Y31TiAg32 intermetallic (Im-3m, #229) was studied in DFT (LDA), where its magnetic moment per formula unit equals 0.00 μB.
Li3PO4 (Pnma) was studied in DFT-r2SCAN, where its magnetic moment per formula unit equals 0.00 μB.
Within HSEsol, cubic FeF3 (Pm-3m, #221) (remark: other calculations of this phase find no net moment) is found to have a magnetic moment per formula unit of 5.00 μB.
Ti5Cu6Al intermetallic (Immm, #71) was studied in optB88-vdW+SOC (remark: another spin order may be lower), where its magnetic moment per formula unit equals 3.93 μB.
Zr3Fe3GaGe2 (P-62m) was studied in DFT-r2SCAN, where its magnetic moment per formula unit equals 0.00 μB.
Within DFT-r2SCAN, niobium phosphide (Nb3P) (I-4, #82) is found to have a magnetic moment per formula unit of 0.00 μB.
barium molybdenum cobalt arsenide (BaMoCoAs2) (I-4m2, #119) was studied in DFT-r2SCAN, where its magnetic moment per formula unit equals 0.00 μB.
barium calcium vanadium oxide (Ba8Ca2V6O25) (P3, #143) was studied in DFT-r2SCAN, where its magnetic moment per formula unit equals 0.00 μB.
Within DFT-r2SCAN, hafnium tungsten boride (Hf2WB6) (R-3m, #166) is found to have a magnetic moment per formula unit of 0.00 μB.
Within DFT-r2SCAN, K3OCl (R-3, #148) is found to have a magnetic moment per formula unit of 0.00 μB.
strontium magnesium rhodium oxide (Sr2MgRhO6) (I4/m, #87) was studied in DFT-r2SCAN (remark: not the ground state), where its magnetic moment per formula unit equals 3.0 μB.
Within r²SCAN+rVV10, Na2LiSbSe3 (P213, #198) is found to have a magnetic moment per formula unit of 0.00 μB.